Al4Ba6Mg19 (F-43m, no. 216) by r2SCAN meta-GGA → unit-cell volume 3305 Å³, number of formula units Z 4
AsSe (P2_1/c, no. 14) by rev-vdW-DF2 → unit-cell volume (32 atoms) 831.7 Å³
chalcopyrite N2NaP (I-42d, no. 122) by r2SCAN meta-GGA → unit-cell volume (Z = 4) 171.2 Å³
Au2Ge2Y (I4/mmm, no. 139) by HSEsol → unit-cell volume 191.4 Å³, number of atoms in the cell 10
Sb2Se2Te (R-3m, no. 166) by r2SCAN+D3(BJ) → unit-cell volume (hexagonal axes) 431.8 Å³, number of formula units Z 3
CrI6Na2Sn (R3, no. 146) by MACE-MPA-0 (machine-learned potential) → unit-cell volume (hexagonal axes) 1131 Å³, number of formula units Z 3
Ag2GaInS4 (P-3m1, no. 164) by SevenNet-0 (machine-learned potential) → unit-cell volume 181.9 Å³, number of formula units Z 1, volume per atom 22.74 Å³
Co2NiRuSi8 (R3m, no. 160) by r2SCAN meta-GGA → unit-cell volume (hexagonal axes, Z = 3) 473.7 Å³